| compound | symmetry | functional | remark | result |
|---|---|---|---|---|
| tetragonal NbTa3O8 | P4/mmm | MACE-MPA-0 (machine-learned potential) | - | unit cell volume 126.6 Å³; number of formula units Z 1 |
| monoclinic Ba3Bi2P4 | C2/c | GGA-PBEsol | - | unit-cell volume 1128 Å³; number of atoms in the cell 36; volume per atom 31.32 Å³ |
| orthorhombic CrFePd8Au2 | Fmmm | HISS | not the ground state | cell volume (48 atoms) 743.9 Å³ |
| tetragonal CsInTe2 | I4/mcm | r²SCAN | - | unit cell volume 649.3 Å³; number of atoms in the cell 16; volume per atom 40.58 Å³ |
| SrGaBi2 | P4/mmm | r²SCAN+SOC | - | cell volume 119.7 Å³; number of atoms in the cell 4 |
| half-Heusler niobium iron antimonide | - | optB86b-vdW | - | cell volume V (12 atoms) 207.7 Å³ |
| rhombohedral CsClF6 | R-3m | r²SCAN+rVV10 | - | conventional cell volume (hexagonal axes) 406.7 Å³; number of formula units Z 3; volume per atom 16.95 Å³ |
| Hf2Mn3Si | C2/m | r²SCAN | - | volume of the unit cell 180.7 Å³; number of atoms in the cell 12 |
| tetragonal Fe4Ni15Ge | P4/mmm | r²SCAN | - | volume of the conventional unit cell 218.0 Å³; number of atoms in the cell 20; volume per atom 10.90 Å³ |
| LaTeBr | P4/nmm | HSE | - | unit cell volume 183.4 Å³; number of atoms in the cell 6; volume per atom 30.56 Å³ |
| spinel Y2MgS4 | - | r²SCAN | - | unit cell volume (56 atoms) 1383 Å³ |
| rhombohedral In2Ga5P7 | R3m | GGA-PBEsol | - | cell volume (hexagonal axes, 42 atoms) 906.2 Å³; volume per atom 21.58 Å³ |
| hexagonal Hf4InC2Sb | P-6m2 | r²SCAN | - | cell volume V 139.6 Å³; number of atoms in the cell 8 |
| tetragonal BaMg2LaFe | P4/mmm | GGA-PBEsol | - | conventional cell volume (Z = 1) 136.5 Å³ |
| tetragonal Ti2PdSb3 | P-4m2 | OFR2 | - | conventional cell volume (6 atoms) 119.6 Å³ |
| Pt | Pm-3n | r²SCAN | - | unit cell volume 126.8 Å³; number of atoms in the cell 8 |
| hexagonal TaNbSnC | P63/mmc | r²SCAN | - | volume of the conventional unit cell 260.3 Å³; number of formula units Z 4 |
| Na4Sr2SnAs4 | P63cm | r²SCAN+rVV10 | - | unit-cell volume 1844 Å³; number of atoms in the cell 66; volume per atom 27.94 Å³ |
| K2TiWO6 | P4/mmm | GGA-PBEsol | - | volume of the unit cell (Z = 1) 120.5 Å³; volume per atom 12.05 Å³ |
| monoclinic CaZr5N6 | C2/m | r²SCAN | - | cell volume V 295.4 Å³; number of atoms in the cell 24 |
| cubic Sr2RuH6 | Fm-3m | r²SCAN | - | unit cell volume (36 atoms) 437.4 Å³; volume per atom 12.15 Å³ |
| hexagonal Mo17ReS36 | P-6m2 | HSE06+D3 | - | unit-cell volume 897.5 Å³; number of formula units Z 1 |
| Sc2SeTe2 | R3m | rev-vdW-DF2 | - | unit cell volume (hexagonal axes) 822.3 Å³; number of atoms in the cell 30; volume per atom 27.41 Å³ |
| orthorhombic Cu2ZnGeS2Se2 | Fmm2 | LDA | - | conventional cell volume (32 atoms) 629.1 Å³; volume per atom 19.66 Å³ |